Formula  Symmetry  Theory  Electric field gradient V_zz at Te [×10²¹ V/m²]  EFG asymmetry (Te)  Electric field gradient V_zz at O [×10²¹ V/m²]  EFG asymmetry (O)  Magnitude of e²qQ/h at the O site [MHz]  Highest O NQR frequency [MHz]
PdIrTeO6  P-31c  r²SCAN  7.10  0.01  -12.8  0.36  7.92  2.32